Simulation summary

cubic TiNbRe2 in Fm-3m by r2SCAN → volume of the unit cell 249.8 Å³, number of atoms in the cell 16
CeThAsP in I41md by r2SCAN → unit cell volume 426.2 Å³, number of formula units Z 4
monoclinic HfTa3C4 in C2/m by r2SCAN → cell volume 182.7 Å³, number of formula units Z 2, volume per atom 11.42 Å³
hexagonal ZrAuAl in P63/mmc by PET-OMAD-S (machine-learned potential) → cell volume V 107.3 Å³, number of atoms in the cell 6
rhombohedral NiTe2 (nickel ditelluride) in R-3m by rVV10 → conventional cell volume (hexagonal axes, 9 atoms) 238.1 Å³
Ag (silver) by GFN1-xTB (tight binding) → volume of the conventional unit cell 75.61 Å³, number of atoms in the cell 4
SrAl2P2 in P63/mmc by r2SCAN → unit cell volume (10 atoms) 227.7 Å³, volume per atom 22.77 Å³
monoclinic MgCdCo2O4 in Pm by PET-OMat-S (machine-learned potential) (remark: not the ground state) → cell volume V 106.9 Å³, number of formula units Z 1